Calculated properties

r2SCAN meta-GGA predicts that tetragonal FeRhAl₂ intermetallic [P4/mmm] has a CIELAB lightness L* of 75, a CIELAB a* of 3, a b* of 4 and a chroma (C*ab) of 5. r2SCAN meta-GGA predicts that orthorhombic Y₅ScRh₆ intermetallic [Cmmm] has a CIELAB lightness L* of 72, a CIELAB a* of 5, a b* of 16 and a chroma (C*ab) of 17. r2SCAN meta-GGA gives Sr3Ag2Zn4 [C2/m] a CIELAB lightness L* of 85, a CIELAB a* of 1, a b* of -1 and a chroma (C*ab) of 1. r2SCAN meta-GGA predicts that orthorhombic Y₅PtAu₂ intermetallic [Pbam] has a CIELAB lightness L* of 77, a CIELAB a* of 1, a b* of 7 and a chroma (C*ab) of 7. r2SCAN meta-GGA gives tetragonal La₅Ir₂AgIn₂ intermetallic [P4/mbm] a CIELAB lightness L* of 76, a CIELAB a* of 2, a b* of 3 and a chroma (C*ab) of 3. r2SCAN meta-GGA gives tetragonal FeNiAu₂ intermetallic [P4mm] a CIELAB lightness L* of 83, a CIELAB a* of -3, a b* of 4 and a chroma (C*ab) of 5. r2SCAN meta-GGA predicts that tetragonal SrIrIn₅ intermetallic [P4/mmm] has a CIELAB lightness L* of 83, a CIELAB a* of 0.00, a b* of 2 and a chroma (C*ab) of 2. r2SCAN meta-GGA gives tetragonal ZrTi₂V intermetallic [P4/mmm] a CIELAB lightness L* of 76, a CIELAB a* of 1, a b* of 0.00 and a chroma (C*ab) of 1. r2SCAN meta-GGA predicts that tetragonal LaPd₃Ga₄ intermetallic [P4/mmm] has a CIELAB lightness L* of 84, a CIELAB a* of -1, a b* of 12 and a chroma (C*ab) of 12. r2SCAN meta-GGA predicts that Sr2Cu3Zn2 [C2/m] has a CIELAB lightness L* of 81, a CIELAB a* of 1, a b* of 12 and a chroma (C*ab) of 12. r2SCAN meta-GGA predicts that orthorhombic CaNiAl₃ intermetallic [Pnma] has a CIELAB lightness L* of 77, a CIELAB a* of 2, a b* of -2 and a chroma (C*ab) of 3. r2SCAN meta-GGA predicts that Zr3NiPd2Zn3 [P-62m] has a CIELAB lightness L* of 81, a CIELAB a* of 0.00, a b* of 3 and a chroma (C*ab) of 3. r2SCAN meta-GGA predicts that rhombohedral Mg₆PtIn intermetallic [R3̄m] has a CIELAB lightness L* of 89, a CIELAB a* of 0.00, a b* of 2 and a chroma (C*ab) of 2. r2SCAN meta-GGA predicts that monoclinic W₂Rh₃Pt₃ intermetallic [Pm] has a CIELAB lightness L* of 82, a CIELAB a* of 0.00, a b* of -3 and a chroma (C*ab) of 3. r2SCAN meta-GGA predicts that orthorhombic Pt₇Zn₁₂ intermetallic [Pbam] has a CIELAB lightness L* of 79, a CIELAB a* of 3, a b* of 5 and a chroma (C*ab) of 6. r2SCAN meta-GGA gives orthorhombic LaAu₁₀Bi intermetallic [Pmmm] a CIELAB lightness L* of 79, a CIELAB a* of 0.00, a b* of 5 and a chroma (C*ab) of 5. r2SCAN meta-GGA predicts that rhombohedral Ti₅Si (titanium silicide) [R32] has a CIELAB lightness L* of 80, a CIELAB a* of 2, a b* of -3 and a chroma (C*ab) of 3. r2SCAN meta-GGA predicts that Hg2(HF2)F4 [C2/m] has a CIELAB lightness L* of 55, a CIELAB a* of 9, a b* of 30 and a chroma (C*ab) of 31. r2SCAN meta-GGA predicts that rhombohedral Y₂FeRu₃ intermetallic [R3̄m] has a CIELAB lightness L* of 84, a CIELAB a* of 0.00, a b* of 4 and a chroma (C*ab) of 4. r2SCAN meta-GGA gives orthorhombic Sr₃LaCu₂O₈ (strontium lanthanum copper oxide) [Amm2] a CIELAB lightness L* of 61, a CIELAB a* of 3, a b* of 8 and a chroma (C*ab) of 9. r2SCAN meta-GGA gives monoclinic Y₂HfAu₆ intermetallic [C2/m] a CIELAB lightness L* of 76, a CIELAB a* of -1, a b* of 7 and a chroma (C*ab) of 7. r2SCAN+rVV10 gives In3Se [Imma] a CIELAB lightness L* of 81, a CIELAB a* of 0.00, a b* of 0.00 and a chroma (C*ab) of 0.00. r2SCAN meta-GGA predicts that tetragonal ordered RhIn₀.₈Ga₀.₂ [P4/mmm] has a CIELAB lightness L* of 74, a CIELAB a* of 1, a b* of 2 and a chroma (C*ab) of 2. r2SCAN meta-GGA gives monoclinic La₄CuIn intermetallic [C2/c] a CIELAB lightness L* of 85, a CIELAB a* of -1, a b* of 2 and a chroma (C*ab) of 3. r2SCAN meta-GGA predicts that orthorhombic Mg₅In₃ intermetallic [Fmmm] has a CIELAB lightness L* of 94, a CIELAB a* of -2, a b* of 1 and a chroma (C*ab) of 2. r2SCAN meta-GGA predicts that IrO2 [Pa-3] has a CIELAB lightness L* of 52, a CIELAB a* of 15, a b* of 3 and a chroma (C*ab) of 16. r2SCAN+rVV10 gives LaBiSb [Cmce] a CIELAB lightness L* of 71, a CIELAB a* of 3, a b* of -2 and a chroma (C*ab) of 3. r2SCAN meta-GGA predicts that SrMg5Ge2 [Immm] has a CIELAB lightness L* of 80, a CIELAB a* of -2, a b* of 0.00 and a chroma (C*ab) of 2. r2SCAN meta-GGA gives tetragonal Sc₅MgAu₄ intermetallic [P4/mmm] a CIELAB lightness L* of 71, a CIELAB a* of 5, a b* of 11 and a chroma (C*ab) of 12. r2SCAN meta-GGA predicts that hexagonal V₄GaAsN₂ [P6̄m2] has a CIELAB lightness L* of 79, a CIELAB a* of -2, a b* of 5 and a chroma (C*ab) of 5. r2SCAN meta-GGA gives tetragonal CoNiPt₆ intermetallic [P4/mmm] a CIELAB lightness L* of 88, a CIELAB a* of 0.00, a b* of 0.00 and a chroma (C*ab) of 0.00. r2SCAN meta-GGA gives orthorhombic Nb₂Si (niobium silicide) [Pnma] a CIELAB lightness L* of 79, a CIELAB a* of 0.00, a b* of 3 and a chroma (C*ab) of 3.